[r²SCAN] ytterbium stannate pyrochlore, for T = 300 K: median mean free path Λ of thermal energy carriers = 97 nm, median group velocity v_g of the heat carriers = 3.3 km s⁻¹, median phonon scattering time for heat-carrying modes = 18 ps
[r²SCAN] pyroxene CaZnGe₂O₆, for T = 600 K: median mean free path Λ of thermal energy carriers = 9.1 nm, median group velocity v_g of the heat carriers = 3.1 km s⁻¹, median phonon scattering time for heat-carrying modes = 2.8 ps
[r²SCAN] Sr₂CaPtO₆ in P2₁/c, monoclinic, for T = 300 K: median mean free path Λ of thermal energy carriers = 25 nm, median group velocity v_g of the heat carriers = 2.7 km s⁻¹, median phonon scattering time for heat-carrying modes = 8.9 ps
[r2SCAN+rVV10] BaCaZnSb₂ in Cmc2₁, orthorhombic, for T = 300 K: median mean free path Λ of thermal energy carriers = 18 nm, median group velocity v_g of the heat carriers = 1.7 km s⁻¹, median phonon scattering time for heat-carrying modes = 9.7 ps
[r²SCAN] sodium cadmium phosphate (NaCdPO₄) in Pnma, orthorhombic, for T = 600 K: median mean free path Λ of thermal energy carriers = 8.2 nm, median group velocity v_g of the heat carriers = 2.5 km s⁻¹, median phonon scattering time for heat-carrying modes = 3.0 ps
[r2SCAN+rVV10] CoGeTe₃ in R3̄, rhombohedral, for T = 600 K: median mean free path Λ of thermal energy carriers = 61 nm, median group velocity v_g of the heat carriers = 2.4 km s⁻¹, median phonon scattering time for heat-carrying modes = 25 ps
[r²SCAN] Cu₆MnTaSe₈ in F4̄3m, cubic, for T = 300 K: median mean free path Λ of thermal energy carriers = 110 nm, median group velocity v_g of the heat carriers = 1.7 km s⁻¹, median phonon scattering time for heat-carrying modes = 72 ps
[r²SCAN] TaN in P-62m, at 600 K: median mean free path Λ of thermal energy carriers = 130 nm, median group velocity v_g of the heat carriers = 2.0 km s⁻¹, median phonon scattering time for heat-carrying modes = 55 ps
[r²SCAN] marcasite-type osmium ditelluride, for T = 600 K: median mean free path Λ of thermal energy carriers = 41 nm, median group velocity v_g of the heat carriers = 2.4 km s⁻¹, median phonon scattering time for heat-carrying modes = 18 ps
[r2SCAN+rVV10] Mn₂HfTe₄ in C2/m, monoclinic, for T = 300 K: median mean free path Λ of thermal energy carriers = 12 nm, median group velocity v_g of the heat carriers = 1.7 km s⁻¹, median phonon scattering time for heat-carrying modes = 7.9 ps
[r²SCAN] η-manganese(II) nitride, for T = 600 K: median mean free path Λ of thermal energy carriers = 9.0 nm, median group velocity v_g of the heat carriers = 3.1 km s⁻¹, median phonon scattering time for heat-carrying modes = 3.7 ps
[r²SCAN] orthorhombic sodium tantalum oxide in Pnma, orthorhombic, for T = 600 K: median mean free path Λ of thermal energy carriers = 3.0 nm, median group velocity v_g of the heat carriers = 2.9 km s⁻¹, median phonon scattering time for heat-carrying modes = 0.99 ps